With DFT (r2SCAN), we obtain for CrLi$_{2}$Rb$_{3}$Te$_{4}$ (space group P2$_{1}$/m, no. 11) a magnetic moment of 3.0 μB/formula unit.
Calculations on K$_{3}$SbTe$_{4}$ (space group I$\bar{4}$3m, no. 217) with r2SCAN+rVV10 yield a net moment of 0.00 μB/formula unit.
Calculations on Al$_{3}$CuLa$_{4}$O$_{12}$ (space group R$\bar{3}$, no. 148) with DFT (r2SCAN) yield a total magnetic moment per formula unit of 0.00 μB.
With MS-PBEl, we obtain for NiC2O4 (space group P21/c) a net moment of 0.00 μB/formula unit.
Calculations on Ge$_{3}$Se$_{4}$ (space group R$\bar{3}$m, no. 166) with r2SCAN+rVV10 yield a magnetic moment per formula unit of 0.00 μB.
Calculations on K3PtH6 (space group P-3m1) with DFT (PBEsol) yield a total magnetic moment per formula unit of 0.82 μB.
Calculations on Sn$_{2}$Co$_{3}$Ag$_{3}$ (space group R3m, no. 160) with DFT (PBE) (remark: another spin order may be lower) yield a total spin moment of 2.68 μB per formula unit.
Calculations on Fe$_{3}$GeTe$_{2}$ (space group P6$_{3}$/mmc, no. 194) with r2SCAN+rVV10 yield a net magnetic moment of 6.95 μB/formula unit.
With DFT (r2SCAN), we obtain for Ni$_{18}$Sc$_{6}$Ge$_{11}$ (space group Immm, no. 71) a total spin moment of 0.00 μB/formula unit.
With DFT (r2SCAN), we obtain for WFe5Ir6 (space group Immm) a magnetic moment of 0.00 μB/formula unit.
Calculations on A15 PbNb$_{3}$ (space group Pm$\bar{3}$n, no. 223) with DFT (r2SCAN) yield a total magnetic moment of 0.3 μB per formula unit.
Calculations on Pu$_{2}$RbCl$_{7}$ (space group Cmmm, no. 65) with r2SCAN+U yield a magnetic moment per formula unit of 0.00 μB.
Calculations on In$_{4}$MnMgS$_{8}$ (space group R3m, no. 160) with DFT (r2SCAN) (remark: other calculations of this phase find no net moment) yield a net moment of 5.00 μB/formula unit.
With r2SCAN-L, we obtain for Au$_{4}$V (space group C2/m, no. 12) a net magnetic moment per formula unit of 0.00 μB.
Calculations on Ti6BN3 (space group P21/m) with DFT (r2SCAN) (remark: the magnetic order is undecided) yield a net moment per formula unit of 0.3 μB.
Calculations on Be$_{3}$SiB$_{2}$ (space group Pn$\bar{3}$m, no. 224) with SCAN yield a magnetic moment of 0.00 μB/formula unit.
Calculations on CuMn2O4 (space group I41/amd) with DFT (r2SCAN) yield a magnetic moment per formula unit of 0.00 μB.
Calculations on Pt$_{5}$Mn$_{3}$ (space group P2/m, no. 10) with hybrid DFT (HSE06) yield a total magnetic moment of 0.00 μB/formula unit.
Calculations on Ag$_{5}$CsF$_{8}$ (space group C2/m, no. 12) with DFT (r2SCAN) yield a magnetic moment of 2.00 μB per formula unit.
Calculations on Ti$_{3}$Hf (space group P6$_{3}$/mmc, no. 194) with DFT (r2SCAN) yield a magnetic moment of 0.00 μB/formula unit.
With r2SCAN+rVV10, we obtain for SnZnCu$_{2}$S$_{4}$ (space group I$\bar{4}$, no. 82) a magnetic moment per formula unit of 0.00 μB.
Calculations on CoScTe (space group F-43m) with DFT (r2SCAN) yield a total magnetic moment of 0.00 μB per formula unit.
Calculations on PtSn$_{2}$VSe$_{8}$ (space group P$\bar{3}$m1, no. 164) with hybrid DFT (HSE06) (remark: another spin order may be lower) yield a magnetic moment of 1.00 μB per formula unit.
Calculations on Rb$_{2}$CsSeF (space group Pna2$_{1}$, no. 33) with DFT (r2SCAN) yield a net magnetic moment per formula unit of 0.00 μB.